Calculated properties

Compound, Symmetry, System, Method, Remark, Result
Zn₂WO₄, C2/c, W_Zn, DD-RSH-CAM, -, (2+/3+) thermodynamic transition level above the valence band edge 0.04 eV; (2+/3+) thermodynamic transition level below the conduction band edge 2.07 eV; (+/2+) thermodynamic transition level above the valence band edge 0.61 eV; (+/2+) thermodynamic transition level below the conduction band edge 1.50 eV; (0/+) thermodynamic transition level above the valence band edge 0.74 eV; (0/+) thermodynamic transition level below the conduction band edge 1.37 eV
Ti₂RhPd, I4/mmm, -, r²SCAN, -, electronic density of states at the Fermi level N(E_F) 0.87 per eV per atom
Zr₃Cu₂Zn₃, P6̄2m, -, r²SCAN, -, reflectance (λ = 450 nm) 55 %; reflectance (λ = 550 nm) 57 %; reflectance (λ = 633 nm) 57 %; reflectance (λ = 650 nm) 59 %
TaFeB, P-62m, -, r²SCAN, "metallic, and in good metals electrons carry most of the heat", B/G 1.41; longitudinal acoustic velocity 6.41 km s⁻¹; transverse speed of sound 3.87 km s⁻¹; average speed of sound 4.28 km s⁻¹; θ_D 573 K; lower limit of lattice thermal conductivity 1.6 W/m·K
C₁₄H₁₂ClN₅, P1̄, -, r2SCAN+rVV10, -, EFG V_zz (Cl) 34.4 ×10²¹ V/m²; η_Q(Cl) 0.05; magnitude of the Cl quadrupole coupling constant 67.9 MHz; highest Cl NQR frequency 34.0 MHz
SrO3, Aea2, "O vacancy, site 4a at 0 0 0.47, in equilibrium with the phases into which the crystal would decompose", r2SCAN with HSE06 band edges, "further charges may be stable; From another starting structure this defect rearranged the whole cell, so a lower form exists, its energies are upper limits, and its levels may be wrong", formation energy in the 0 charge state with the Fermi level at the valence band maximum 0.33 eV
PbTcO₄I, C2/m, -, r2SCAN+rVV10, -, number of electrons in occupied 6s states per Pb atom 1.9; occupied Pb 6s band centre relative to the VBM -6.63 eV; number of electrons in occupied 6p states per Pb atom 1.1; occupied Pb 6p band centre relative to the VBM -3.62 eV; number of electrons in occupied 4d states per Tc atom 4.2; occupied Tc 4d band centre relative to the VBM -6.34 eV
CsS₂IO₈, C2/m, -, r²SCAN, -, V/N 18.9 Å3/atom
K₂Ti₂O₅, C2/m, -, r2SCAN shifted to the HSE06 gap, -, RI at 589 nm (along b) 1.80; refractive index at 589 nm nearly parallel to a* 1.85; refractive index n for 589 nm light polarised at 8° to the c axis 1.94
amorphous Sr₀.₆La₀.₄O₀.₈₇N₀.₂₂/GaN gate stack, -, -, r2SCAN with hybrid band edges, a learned potential made the glass, valence band discontinuity (hole barrier) -0.86 eV
Pb₆B₁₀O₂₁, P1̄, "Pbᵢ, in the growth that favours it most", r2SCAN with HSE06 band edges, -, formation energy for E_F in the middle of the band gap 2.61 eV
FeZrF₆, Immm, -, HSE, -, magnitude of the largest Fe magnetic moment within atomic spheres 3.51 μB
Ba₂InRh₃O₈, R3m, -, PBE0-1/3, -, compression modulus 131 GPa
TaPt₂, Cmcm, +1.5% shear strain between [001] and [100], PET-MAD-S 1.6 (machine-learned potential), without LO-TO splitting, highest Γ-point phonon frequency 178 cm-1
CuHg₂InS₄, Cm, -, GGA-PBEsol, -, minimum optical phonon frequency ω_min at the Γ point (imaginary modes negative) 26.46 cm-1
HP-clinoenstatite MgSiO₃, -, holes in the valence band, r2SCAN+SOC, -, Seebeck coefficient α for a doping density of 1e+18/cm³ at 600 K 785 μV/K; Seebeck coefficient α for a doping density of 1e+19/cm³ at 600 K 587 μV/K; Seebeck coefficient α for a doping density of 1e+20/cm³ at 600 K 389 μV/K; Seebeck coefficient α for a doping density of 1e+21/cm³ at 600 K 193 μV/K
SrMg2PtAu, I4mm, -, r²SCAN, -, electronic density of states at the Fermi level N(E_F) 0.38 per eV per atom
BaRuAs, P4/nmm, 99Ru Mössbauer spectrum, r2SCAN+rVV10, -, Ru isomer shift relative to Ru metal -0.52 mm/s; nuclear quadrupole coupling constant of ruthenium 0.26 mm/s; EFG V_zz (Ru) 3.31 ×10²¹ V/m²; η_Q(Ru) 0.00
La2Pd3Al2, Cmcm, -, r²SCAN, "metallic, and in good metals electrons carry most of the heat", electronic contribution to the thermal conductivity at 300 K (Wiedemann–Franz law) 14 W/m·K; B/G 4.69; longitudinal acoustic velocity 3.97 km s⁻¹; transverse speed of sound 1.62 km s⁻¹; average speed of sound 1.83 km s⁻¹; θ_D 196 K; lower limit of lattice thermal conductivity 0.52 W/m·K
Li₂LaCeO₂Se₂, P4mm, -, HSE, -, calculated bandgap 2.97 eV
Sr₂Zn₂In₄SnPb, P4mm, 2 + 2 superlattice, HSE, doubtful: it includes the strain energy of another functional's geometry, enthalpy of formation -0.33 eV atom⁻¹
β-Si₃N₄, -, Oᵢ-Oᵢ, PBE0, O_i–O_i can rearrange into a lower defect; the host may rearrange around O_i(-2), complex binding energy (energy released on pairing) for Oᵢ²⁻ + Oᵢ⁰ ⇌ (Oᵢ-Oᵢ)²⁻ 1.74 eV
RbAsS2, Cc, -, r²SCAN, -, enthalpy of formation -0.78 eV atom⁻¹
Ra₃TeSe₂, P3̄m1, -, r2SCAN+rVV10, -, distance to the convex hull 10 meV atom⁻¹; cohesive energy of the solid 4.31 eV atom⁻¹; ρ_calc 6.39 g/cm^3; ΔH_f (incl. SOC) -2.155 eV atom⁻¹
Sm₆WO₁₂, R3̄, -, r2SCAN shifted to the HSE06 gap, -, long-wavelength limit of the optical refractive index n_∞ 2.04; clamped-ion dielectric permittivity ε(∞) 4.16; index of refraction at 589 nm 2.09; long-wavelength Δn 0.040; birefringence (λ = 589 nm) 0.043; Abbe no. 30
CsZr14Ga4Sn2Si8, Immm, (001) surface, r²SCAN, -, workfunction 1.67 eV
PrAgSb₂, P4/nmm, -, r2SCAN+rVV10, -, "plasma frequency ω_p 4.56 eV; Fermi velocity v_F (rms) 9.07 ×10⁵ m/s; bulk resistivity × electron mean free path 24.5 ×10⁻¹⁶ Ω m²; ω_p,min 1.59 eV; maximum plasma frequency 5.46 eV; resistivity scaling figure of merit ρλ for the best axis 17.5 ×10⁻¹⁶ Ω m²"
ScInS₂, R3m, -, r²SCAN, -, valence-band separation E_v1 − E_v2 1.10 eV
Ge₁₆Ag₁₃Te₇₁ glass, -, -, r2SCAN+rVV10, a learned potential made the glass, volumetric mass density 6.090 g/cm^3; Young's modulus (Y) 28.492 GPa; average coordination number 3.277; mean bond length 2.803 Å; energy of formation from the elements 0.054 eV atom⁻¹
AgPbCuO4, Imma, -, r²SCAN, -, distance to the convex hull 91 meV atom⁻¹; cohesive energy of the solid 3.61 eV atom⁻¹; ρ_calc 7.83 g/cm^3; ΔH_f (incl. SOC) -0.580 eV atom⁻¹
Y₅ZrBi₆, C2/m, -, r2SCAN+rVV10, -, occupied Bi 6p band centre relative to E_F -2.77 eV
NpSe2I12, R-3m, -, r2SCAN+rVV10, -, net magnetization 0.20 μB per atom